DFT results

In6Se7 in P21/m, temperature: 600, bands: hse06, doping: 19 / Boltzmann transport with scattering in proportion to the density of states (r²SCAN's bands fitted to HSE06's, with spin-orbit coupling) / thermopower at n = 10¹⁹ cm⁻³ and T = 600 K with a scattering rate proportional to the density of states -173 μV/K / thermopower at 600 K for 10¹⁹ cm⁻³ hole doping with a scattering rate proportional to the density of states 189 μV/K